DFT results

| formula | space group | theory | result |
|---|---|---|---|
| orthorhombic Ni₂InSn | No. 25 | r²SCAN | density of states at the Fermi level with spin-orbit coupling 0.52 per eV per atom |
| In2SnBi2 | C2/m | r²SCAN | shortest Sn–neighbor distance in the first coordination shell 3.098 Å; longest Sn–X distance (X = first-shell neighbor) 3.843 Å |